First-principles data

- KHf2N3 [No. 63]: DFT (r2SCAN) distance to the convex hull 149 meV per atom, cohesive energy of the solid 6.12 eV atom⁻¹, mass density 7.76 g/cm^3, energy of formation including the spin-orbit interaction -1.459 eV atom⁻¹
- I4/mcm RbN3(100) on P-3m1 Ge2Sb2Te5(0001): r2SCAN+rVV10 work of separation 0.22 J m-2, shortest film–substrate distance 3.41 Å, interface dipole potential step ΔV -0.24 eV